{"formula": "CaSi2 (calcium disilicide)", "sg": "P63/mmc, hexagonal", "xc": "r2SCAN+rVV10", "unit cell volume [Å³]": 124.3, "number of formula units Z": 2, "volume per atom [Å³]": 20.71}